First-principles data

1. Sc₂TeSe₂ [#71]: AFQMC on cohesion (against r2SCAN) ΔE_coh (AFQMC − DFT) -0.06 eV/atom
2. AgCu2AsS4 [I-4]: AFQMC on cohesion (against r2SCAN+rVV10) ΔE_coh (AFQMC − DFT) -0.18 eV/atom